Computed values

Sn₃Si₁₁ in I4̄m2, No. 119 was studied in PET-OMat-S (machine-learned potential), where its volume of the conventional unit cell (Z = 2) equals 652.5 Å³.
Within r²SCAN, PdMgP in F4̄3m, No. 216 is found to have a volume of the conventional unit cell of 203.3 Å³ and a number of formula units Z of 4.
Within SCAN+rVV10, MgErIr4 in F-43m is found to have a volume of the conventional unit cell (24 atoms) of 388.5 Å³.
Within PBEsol, Mg₄Ca₅SrBa₆ in C2/m, No. 12 is found to have a volume of the conventional unit cell of 1366 Å³ and a number of formula units Z of 2.
Within PBEsol, HfVO4 in P21212 is found to have a volume of the conventional unit cell (12 atoms) of 130.1 Å³.
Within r²SCAN, LiReO4 in F-43m is found to have a volume of the conventional unit cell (24 atoms) of 601.2 Å³.
Al₅CdCu₃Mn₃ in P4mm, No. 99 was studied in PBEsol, where its volume of the conventional unit cell (12 atoms) equals 158.8 Å³.
Within PBEsol, Ga₂Ti₃B₄ in P6̄m2, No. 187 is found to have a volume of the conventional unit cell of 102.4 Å³ and a number of atoms in the cell of 9.